Calculated properties

| Crystal | Theory | Cell volume V [Å³] | Number of atoms in the cell |
|---|---|---|---|
| C40 chromium disilicide | PBE | 107.5 | 9 |